DFT results

1. Sn5Te4Se [I4/mmm]: r2SCAN+rVV10 states at the Fermi level 0.022 per eV per atom
2. orthorhombic ZrVB4 [Pbam, orthorhombic]: r2SCAN states at the Fermi level 0.21 per eV per atom
3. tetragonal CaPt2In7 [I4/mmm, tetragonal]: r2SCAN states at the Fermi level 0.30 per eV per atom
4. monoclinic Ca3Mg2Rh [C2/c, monoclinic]: r2SCAN states at the Fermi level 0.62 per eV per atom
5. Ba2CrN3 [Cmcm]: r2SCAN states at the Fermi level 0.31 per eV per atom
6. orthorhombic Hf2RhPd5 [Pbam, orthorhombic]: r2SCAN states at the Fermi level 0.42 per eV per atom
7. tetragonal Pd3Ge [I4/mcm, tetragonal]: r2SCAN states at the Fermi level 0.15 per eV per atom
8. hexagonal La2BiAs [P6_3/mmc, hexagonal]: r2SCAN+rVV10 states at the Fermi level 0.12 per eV per atom